DFT results

| Formula | Symmetry | System | Functional | Remark | Result |
|---|---|---|---|---|---|
| IrAlO4 | I41md | at 2.5 GPa | DFT-r2SCAN | - | mean density of states in a window of roughly ±0.4 eV centred on E_F 0.299 states/eV per atom |
| La5Sn3I | P63/mcm | substitutional Se impurity at the I site, 1 out of 4 | DFT-HSE06 | - | mean density of states in a window of roughly ±0.4 eV centred on E_F 0.655 states/eV per atom |
| La2AgAuIn6 | P4mm | 2/2 superlattice | DFT-HSE06 | doubtful: differences from other cells or methods may come from unequal k-meshes, smearings or other settings | mean density of states in a window of roughly ±0.4 eV centred on E_F 0.263 states/eV per atom |
| CoPdNi6Ge4 | P4mm | 1/1 superlattice | DFT-PBEsol | - | mean density of states in a window of roughly ±0.4 eV centred on E_F 0.475 states/eV per atom |
| ZrPd2Ga | P63/mmc | - | DFT-HSE06 | - | mean density of states in a window of roughly ±0.4 eV centred on E_F 0.438 states/eV per atom |
| HfTiC | R3m | - | WC | - | mean density of states in a window of roughly ±0.4 eV centred on E_F 0.469 states/eV per atom |
| Sn4BiAs2 | P1 | - | DFT-r2SCAN | - | mean density of states in a window of roughly ±0.4 eV centred on E_F 0.246 states/eV per atom |
| Ti4Ir2Co | R-3m | - | DFT-PBEsol | - | mean density of states in a window of roughly ±0.4 eV centred on E_F 0.914 states/eV per atom; spin polarization near E_F 10.79 %; max. atomic spin moment m_s 0.484 μB |
| CaAgGe2 | Pnma | - | DFT-PBEsol | - | mean density of states in a window of roughly ±0.4 eV centred on E_F 0.281 states/eV per atom |
| Fe5Ni6Ge | C2/m | - | r2SCAN+rVV10 | - | mean density of states in a window of roughly ±0.4 eV centred on E_F 0.598 states/eV per atom; spin polarization near E_F -49.61 %; max. atomic spin moment m_s 3.025 μB |
| Au | I4/mmm | substitutional Cd atom, 1 out of 36 | DFT-r2SCAN | - | mean density of states in a window of roughly ±0.4 eV centred on E_F 0.265 states/eV per atom |
| Mg2CdSc6Hg3 | Cmmm | - | DFT-HSE06 | - | mean density of states in a window of roughly ±0.4 eV centred on E_F 0.596 states/eV per atom |
| Ag5Al6 | Immm | - | TM | - | mean density of states in a window of roughly ±0.4 eV centred on E_F 0.322 states/eV per atom |
| Ta2NbWCo8 | P-4m2 | - | AM05 | - | mean density of states in a window of roughly ±0.4 eV centred on E_F 1.540 states/eV per atom |
| magnetite (Fe3O4) | Fd-3m | substitutional P impurity at the O site, 12.5% P-doped | DFT-r2SCAN | - | mean density of states in a window of roughly ±0.4 eV centred on E_F 0.494 states/eV per atom; spin polarization near E_F -96.98 %; max. atomic spin moment m_s 3.880 μB |
| NbW2S3Te3 | Cm | neutral S-site vacancy (site 2 of 3), cell size N_atoms = 27 | vdW-DF3-opt2 | - | mean density of states in a window of roughly ±0.4 eV centred on E_F 0.421 states/eV per atom |